DFT results

| compound | symmetry | theory | result |
|---|---|---|---|
| ErFe₄Ge₂ | Pnnm, orthorhombic | DFT (r2SCAN) | magnetic moment at the erbium sites with 4f moments omitted -0.10 μ_B; magnetic moment at the germanium sites with 4f moments omitted -0.05 μ_B |
| Fm-3m Mg2Si(111) on Pnma Sb2Se3(100) | - | r²SCAN+rVV10 | work of interfacial separation 0.45 J m⁻²; smallest cross-interface atomic separation 2.60 Å; potential step due to the interface dipole -0.77 eV |